Calculated properties

Compound, Space group, Method, Real part of the dielectric constant at a wavelength of 633 nm, Imaginary part of the dielectric constant at a wavelength of 633 nm
rhombohedral intermetallic CaCu4ZnGa2, R-3m, DFT-r2SCAN, -16, 12